Calculated properties

r²SCAN with HSE06's shift predicts that amorphous La64Ti36 oxide (remark: a learned potential made the glass) has a computed optical band gap (Tauc) of 4.691 eV and a n at 633 nm of 2.105.

r²SCAN with HSE06's shift gives Si–Y–O–N glass (26.7 at.% Si, 14.4 at.% Y, 27.1 at.% O and 31.8 at.% N) (remark: a learned potential made the glass) a computed optical band gap (Tauc) of 4.43 eV and a n at 633 nm of 1.966.

r²SCAN with HSE06's shift predicts that amorphous Ga17In13Te70 (remark: a learned potential made the glass; this method failed a lab check: Tauc gap, between like materials) has a computed optical band gap (Tauc) of 0.804 eV.

r²SCAN with HSE06's shift predicts that La25.9Hf8.6Ba4.7O60.8 glass (remark: a learned potential made the glass) has a computed optical band gap (Tauc) of 4.876 eV and a n at 633 nm of 2.032.

r²SCAN with HSE06's shift predicts that Ta22.5Zr3.8Hf3.3O70.4 glass (remark: a learned potential made the glass) has a computed optical band gap (Tauc) of 4.781 eV and a n at 633 nm of 2.108.

r²SCAN with HSE06's shift gives Si–Sr–O–N glass (35.2 at.% Si, 6.2 at.% Sr, 22.2 at.% O and 36.3 at.% N) (remark: a learned potential made the glass) a computed optical band gap (Tauc) of 4.855 eV and a n at 633 nm of 1.862.

r²SCAN with HSE06's shift gives GeAsSbTe glass (atomic ratio Ge:As:Sb:Te = 14:6:10:70) (remark: a learned potential made the glass; this method failed a lab check: Tauc gap, between like materials) a computed optical band gap (Tauc) of 0.590 eV.

r²SCAN with HSE06's shift predicts that InGeSeS glass (atomic ratio In:Ge:Se:S = 14:22:6:58) (remark: a learned potential made the glass; this method failed a lab check: Tauc gap, between like materials) has a computed optical band gap (Tauc) of 2.281 eV.